DFT results

MgMnTeO6 (#163); r²SCAN+U; one-dimensional rms displacement of Mg atoms at 298 K: 0.079 Å; one-dimensional rms displacement of Mn atoms at 298 K: 0.057 Å; one-dimensional rms displacement of Te atoms at 298 K: 0.054 Å; one-dimensional rms displacement of O atoms at 298 K: 0.071 Å
MnFeSi4 (#123); DFT (r2SCAN); density of states within about 0.2 eV of the Fermi energy: 0.387 states/eV per atom; spin polarization near the Fermi level: -27.04 %; largest atomic spin magnetic moment: 0.823 μB